Computed values

HoRu3B2 (#191) was studied in r2SCAN, where its intrinsic resistivity at 300 K equals 40.0 micro-ohm cm.
VTi2Pt2S10 (#164) was studied in PBEsol+SOC, where its DOS near E_F (about ±0.4 eV) equals 0.325 states/eV per atom, its largest atomic spin magnetic moment equals 1.081 μB and its max. abs. orbital moment on a single atom equals 0.011 μB.